vanadium diboride (R3̄m, no. 166) by r²SCAN-L -> DOS within ~0.2 eV of E_F 0.205 states/eV per atom
PtP (R3̄m, no. 166), -3% biaxial strain in the (0001) plane by PBEsol -> DOS within ~0.2 eV of E_F 0.582 states/eV per atom, average Fermi velocity 5.457 10⁵ m/s, strain energy E_s 17.22 meV/atom, avg. in-plane stress (+ = tension) -4.467 GPa
iron monoboride (Pnma, no. 62), no spin by BLYP -> DOS within ~0.2 eV of E_F 1.218 states/eV per atom
Sc4BBr3Cl2 (C2/m), (010) surface, 7.2 Å film by TM -> DOS within ~0.2 eV of E_F 0.613 states/eV per atom